DFT results

1. crystalline Hf3ScN4 on top of Al2O3, interfacial oxygen 4.5 nm⁻²: r²SCAN (remark: a learned potential made the glass; this method failed its lab check) eWF 4.221 eV
2. crystalline Pt on amorphous HfSiO4 with 4.5 O/nm² between them: r²SCAN (remark: a learned potential made the glass; this method failed its lab check) eWF 6.380 eV